At the r2SCAN+rVV10 with HSE06 band edges level, a Se-on-Mo antisite defect (Se_Mo) in MoSeS (P-3m1) (optimal growth conditions for forming the defect) (remark: further charges may be stable) shows a defect formation energy ΔHD,q (q = +2, EF = EV) of 3.99 eV, a defect formation energy ΔHD,q (q = +1, EF = EV) of 3.71 eV, a defect formation energy ΔHD,q (q = 0, EF = EV) of 3.50 eV, a defect formation energy ΔHD,q (q = -1, EF = EV) of 4.12 eV and a defect formation energy ΔHD,q (q = -2, EF = EV) of 5.29 eV. According to HSE, HfSiC2 (Pmn21) has an average DOS within approximately ±0.2 eV of the Fermi level of 0.104 states/eV per atom. According to r2SCAN shifted to the HSE06 gap, LiCu2BP2O10H2 (P212121) has a static refractive index n(0) of 1.64, an optical dielectric constant of 2.70, an optical constant n at 589 nm of 1.67, a long-wavelength Δn of 0.024, a birefringence value (Δn) at λ = 589 nm of 0.027 and an Abbe no. of 38. At the r2SCAN+U level, CuHgF4 (I4/mcm) shows a heat of formation of -1.75 eV atom⁻¹. According to HSE, C30H24Cl6N4O8Zn2 (P-1) has a computed band-gap energy of 2.89 eV. According to r2SCAN+rVV10 and r2SCAN, PtSeS (P3m1) has an elastic constant C11 of 195 GPa, an elastic constant C12 of 60.2 GPa, an elastic constant C13 of 29.5 GPa, an elastic constant C33 of 25.1 GPa, an elastic constant C44 of 26.8 GPa and an elastic constant C14 of -17.0 GPa. According to r²SCAN, Ba3As2O8 (0001) (R-3m) (terminated by Ba over 3 O) has a γ_surf of 0.51 J/m2. According to r²SCAN, Pd8GeP2 (C2/m) has a Drude plasma energy ħΩ_p of 4.29 eV, an rms Fermi velocity ⟨v_F²⟩^(1/2) of 5.37 ×10⁵ m/s, a product of electrical resistivity ρ and carrier mean free path λ of 15.1 ×10⁻¹⁶ Ω m², a lowest plasma frequency ωp of 3.46 eV, a largest principal value of ωp of 4.74 eV and a resistivity–mean free path product along the best axis of 13.1 ×10⁻¹⁶ Ω m².